DFT results

Calculations on I4/mmm NbPd3(001) on I4/mcm SrS2(001) with r²SCAN+rVV10 with HSE06 band edges (remark: this method failed a lab check: a barrier's change between two metals on one substrate) yield a barrier height Φ_Bn of 1.03 eV and a barrier height Φ_Bp of 1.35 eV.
With r²SCAN+rVV10, we obtain for C18H13N3O3 (P-1, No. 2) a 2p orbital population per N atom (occupied states) of 2.8 and a centre of gravity of the occupied N 2p states with respect to the top of the valence band of -5.53 eV.
Calculations on PbLaO2Cl (P21/m) with DFT-r2SCAN yield a 4f orbital population per La atom (occupied states) of 0.2, a centre of gravity of the occupied La 4f states with respect to the top of the valence band of -1.71 eV, a 2p orbital population per O atom (occupied states) of 4.8, a centre of gravity of the occupied O 2p states with respect to the top of the valence band of -1.88 eV, a 3p orbital population per Cl atom (occupied states) of 5.5 and a centre of gravity of the occupied Cl 3p states with respect to the top of the valence band of -2.69 eV.
With DFT-r2SCAN, we obtain for EuGe3 (P63/mmc) a largest local spin moment inside an integration sphere of 6.78 μB.
Calculations on In8NAs7 (R3, No. 146) ([1-100], [0001] shear strain component = +3%) with DFT-r2SCAN yield a mean nearest-neighbour (NN) spacing of 2.494 Å, a shortest As–neighbor distance in the first coordination shell of 2.597 Å and a distance from arsenic to the furthest atom in its first coordination sphere of 2.809 Å.
With r²SCAN+U+rVV10, we obtain for InNiRbCl6 (P312, No. 149) a minimum nickel–chlorine bond distance d_min of 2.42 Å, a minimum indium–chlorine bond distance d_min of 2.52 Å and a minimum rubidium–chlorine bond distance d_min of 3.23 Å.
Calculations on AuPd6Sb (P4/mmm, No. 123) with DFT-r2SCAN (remark: metallic, and in good metals electrons carry most of the heat) yield a K/μ of 5.50, a P-wave velocity V_P of 4.11 km/s, a transverse elastic wave velocity v_t of 1.57 km/s, an average speed of sound of 1.79 km/s, a Debye temperature T_D of 212 K and a minimum phonon thermal conductivity of 0.64 W/m·K.
Calculations on FeMnBaF7 (Cc, No. 9) with r²SCAN+U yield a net spin moment of 0.00 μ_B/atom.
Calculations on U3O8 (Ama2, No. 40) with r²SCAN+U yield a modulus of rigidity of 51.3 GPa, a modulus of elasticity of 139 GPa, a Poisson coefficient of 0.35, a D_calc of 8.32 g/cm³, a bulk modulus of 153 GPa and a universal anisotropy index A^U of 4.9. Measurements on U3O8 (Amm2) find a Young's modulus of 172.2 GPa (293 K). Measurements on U3O8 (orthorhombic, Amm2) find a density of 8.3 g/cm³ (293 K).
With DFT-r2SCAN, we obtain for Sr4Ba3O7 (Immm, No. 71) an elastic constant C44 of 41.6 GPa, an elastic constant C55 of 49.0 GPa and an elastic constant C66 of 44.5 GPa.
With DFT-r2SCAN, we obtain for Cu2USi2(103) surface (I4/mmm, No. 139) (Cu termination above Si) a WF of 4.00 eV.
With DFT-r2SCAN, we obtain for Pt4LaSi12 (Im-3, No. 204) a reflectance at 450 nm of 44 %, a reflectance at 550 nm of 45 %, a reflectance at 633 nm of 40 % and a reflectance at 650 nm of 42 %.